DFT results

1. Nb3Se2 (I4/mmm): rVV10 volume of the conventional unit cell 203.5 Å³, number of atoms in the cell 10
2. Y6Ge2TeS3 (C2/m): r2SCAN volume of the unit cell 579.1 Å³, number of formula units Z 2
3. Hf3ZrSb2As2 (P-3m1): r2SCAN cell volume 348.7 Å³, number of formula units Z 2, volume per atom 21.79 Å³
4. TlMoO2F3 (P2_1): r2SCAN volume of the unit cell 227.2 Å³, number of formula units Z 2, volume per atom 16.23 Å³
5. ZrTe2Se (P2_1/m): r²SCAN+rVV10 cell volume (Z = 2) 224.0 Å³
6. RbCoAsO4 (R-3): r²SCAN+U conventional cell volume (hexagonal axes) 663.2 Å³, number of formula units Z 6, volume per atom 15.79 Å³
7. TiMoCo3Pt3 (P-4m2): PET-OMat-S (machine-learned potential) volume of the conventional unit cell (8 atoms) 110.2 Å³
8. MnB4 (Pnnm): PET-OMat-S (machine-learned potential) volume of the unit cell (Z = 2) 71.86 Å³